Formula, Symmetry, Method, Remark, Result
ZrSiO4, C2/m, DFT-PBEsol, -, conventional cell volume 290.6 Å³; number of atoms in the cell 24; volume per atom 12.11 Å³
CsBe₄As₃, "P4/mmm, #123", r2SCAN+D4, -, conventional cell volume 149.3 Å³; number of atoms in the cell 8
Zr₆CuSi₂, "P6̄2m, #189", optB88-vdW, -, conventional cell volume 176.0 Å³; number of formula units Z 1; volume per atom 19.55 Å³
ZrSnN₂, "R3m, #160", DFT-r2SCAN, -, "conventional cell volume (hexagonal axes, 12 atoms) 198.2 Å³; volume per atom 16.52 Å³"
wurtzite GaN, "P6₃mc, #186", PET-MAD-S 1.6+D3(BJ) (machine-learned potential), -, conventional cell volume (4 atoms) 45.07 Å³
Zr₅CN₄, "C2/m, #12", PET-OMat-S (machine-learned potential), -, conventional cell volume 246.6 Å³; number of atoms in the cell 20
CsRbLi4Cl6, C2/m, DFT-r2SCAN, -, conventional cell volume 571.5 Å³; number of formula units Z 2; volume per atom 23.81 Å³
Zr₃AlN, "Pm3̄m, #221", PET-OMat-S (machine-learned potential), -, conventional cell volume (Z = 1) 88.56 Å³; volume per atom 17.71 Å³
rutile WO₂, -, DFT-PBE, -, conventional cell volume (6 atoms) 67.85 Å³
Na4MnAuO5, Cmcm, PBE+U, -, conventional cell volume (44 atoms) 599.7 Å³; volume per atom 13.63 Å³
RbRu(HF₂)F₄, "P1, #1", DFT-r2SCAN, -, conventional cell volume (9 atoms) 137.3 Å³
ordered PbSe₀.₅Te₀.₅, "P4̄m2, #115", PBE+D3, -, conventional cell volume (4 atoms) 175.0 Å³; volume per atom 43.75 Å³
In₂PN, "R3m, #160", DFT-PBE, -, conventional cell volume (hexagonal axes) 252.0 Å³; number of atoms in the cell 12
Li₂CeLuF₈, "I4̄, #82", r2SCAN+U, -, conventional cell volume 298.3 Å³; number of formula units Z 2; volume per atom 12.43 Å³
AuInBi, P63mc, PET-OMat-S (machine-learned potential), -, conventional cell volume (6 atoms) 166.0 Å³; volume per atom 27.67 Å³
CoPd15Se32, P-1, DFT-r2SCAN, -, conventional cell volume 1001 Å³; number of formula units Z 1
HfTi₄Nb₂Ga₂, "I4/mmm, #139", DFT-r2SCAN, -, conventional cell volume 310.9 Å³; number of formula units Z 2
RbTlTiO₃, "Cmcm, #63", DFT-r2SCAN, -, conventional cell volume 459.8 Å³; number of atoms in the cell 24
PdSiF6, R-3m, DFT-PBEsol, doubtful, "conventional cell volume (hexagonal axes, 24 atoms) 539.5 Å³; volume per atom 22.48 Å³"
Na₂Au₄Zn₃, "Cmcm, #63", DFT-r2SCAN, -, conventional cell volume (36 atoms) 650.2 Å³
chalcopyrite AgInTe₂, -, DFT-PBE, -, conventional cell volume (Z = 4) 569.9 Å³
Cd₃Br₂Cl₄, "P1̄, #2", PBE+D3(BJ), -, conventional cell volume 239.8 Å³; number of atoms in the cell 9
Hg₃SeTe₂, "I4̄m2, #119", DFT-r2SCAN, -, conventional cell volume 402.7 Å³; number of atoms in the cell 12
Li2CaGeSe2S2, Fmm2, AM05, -, conventional cell volume (32 atoms) 670.8 Å³; volume per atom 20.96 Å³